Calculated properties

At the r2SCAN meta-GGA level, V2Ti2O7 [C2/m] shows a volume of the unit cell (22 atoms) of 264.2 Å³.
At the LC-ωPBE level, NaAu [Fm-3m] shows a cell volume (Z = 4) of 213.0 Å³ and a volume per atom of 26.62 Å³.
At the r2SCAN meta-GGA level, SrHg2F8 [I422] shows a unit-cell volume (Z = 2) of 365.9 Å³ and a volume per atom of 16.63 Å³.
At the PET-OMat-S (machine-learned potential) level, Ge₂NiRu [#31] shows a volume of the conventional unit cell (8 atoms) of 115.7 Å³.
According to rev-vdW-DF2, C₂SiZr [#187] has a unit cell volume of 61.90 Å³ and a number of formula units Z of 1.
According to r2SCAN+rVV10, BaGa₂Te₄ [#97] has a unit cell volume of 486.5 Å³ and a number of atoms in the cell of 14.
At the rSCAN level, VZn3 [Pm-3m] shows a unit-cell volume of 53.83 Å³ and a number of atoms in the cell of 4.
At the r2SCAN meta-GGA level, V3Fe4Ga [Im-3m] shows a unit cell volume of 203.0 Å³ and a number of atoms in the cell of 16.
At the r2SCAN+U level, MnO₆SbV [#60] shows a unit cell volume (Z = 4) of 397.1 Å³.
According to r2SCAN+rVV10, CuGaSiTe₄ [#82] has a cell volume (14 atoms) of 397.0 Å³ and a volume per atom of 28.36 Å³.
According to vdW-DF-cx, Li4NaF5 [I4/mmm] has a volume of the conventional unit cell of 192.6 Å³ and a number of formula units Z of 2.
According to r2SCAN meta-GGA, Al₄GaSb₅ [#119] has a cell volume V (20 atoms) of 587.0 Å³ and a volume per atom of 29.35 Å³.
At the HSE06 hybrid DFT level, CGeSi [#46] shows a unit cell volume of 161.7 Å³ and a number of formula units Z of 4.
According to DFT (PBEsol), YAg2Cd [Fm-3m] has a unit cell volume (Z = 4) of 323.3 Å³.
According to TPSS, GeO₄Zr [#115] has a unit cell volume (6 atoms) of 64.56 Å³.
At the r2SCAN+U level, CrTi2O5 [P-1] shows a unit cell volume of 168.8 Å³ and a number of formula units Z of 2.
According to r2SCAN meta-GGA, Ir₃NiRh₂W₂ [#38] has a unit cell volume of 222.9 Å³ and a number of formula units Z of 2.
At the AM05 level, La₂Pt₃Si [#25] shows a unit-cell volume (Z = 1) of 129.3 Å³.
At the DFT (PBEsol) level, Ag₂MgSe₄Si [#121] shows a conventional cell volume (Z = 2) of 393.1 Å³.
According to r2SCAN meta-GGA, SrCu [P63/mmc] has a unit cell volume (Z = 4) of 249.3 Å³.
According to optB86b-vdW, BInIrNi₂ [#123] has a volume of the unit cell (5 atoms) of 63.90 Å³ and a volume per atom of 12.78 Å³.
According to DFT (PBE), α-magnesium metal has a volume of the unit cell (2 atoms) of 45.64 Å³.
At the HSE06 hybrid DFT level, SrCa2NP [P4/mmm] shows a unit cell volume of 112.7 Å³, a number of atoms in the cell of 5 and a volume per atom of 22.55 Å³.
According to r2SCAN+rVV10, Ir3BSb [P-1] has a conventional cell volume (Z = 12) of 933.0 Å³ and a volume per atom of 15.55 Å³.
According to r2SCAN meta-GGA, Co₃Fe [#194] has a unit cell volume of 88.40 Å³, a number of formula units Z of 2 and a volume per atom of 11.05 Å³.
At the r2SCAN+rVV10 level, Pu₃Rb₂S₆ [#12] shows a unit cell volume (Z = 2) of 665.3 Å³.
At the DFT (PBE) level, Bi₈INi₈S [#75] shows a unit-cell volume of 421.2 Å³ and a number of formula units Z of 1.
According to PET-OMAD-S+D3(BJ) (machine-learned potential), SbScSe₃ [#11] has a cell volume of 240.5 Å³ and a number of formula units Z of 2.
At the r2SCAN meta-GGA level, sodium niobium oxide [#2] shows a volume of the conventional unit cell of 295.0 Å³, a number of formula units Z of 4 and a volume per atom of 14.75 Å³.
At the r2SCAN+D3(BJ) level, MoNbS₄ [#59] shows a volume of the conventional unit cell (12 atoms) of 223.5 Å³.
At the PET-OMAD-S (machine-learned potential) level, MgCd3Zn3Se7 [R3m] shows a conventional cell volume (hexagonal axes, 42 atoms) of 1064 Å³ and a volume per atom of 25.32 Å³.
At the r2SCAN+rVV10 level, Ba₂IrSr [#65] shows a volume of the conventional unit cell (Z = 2) of 374.2 Å³.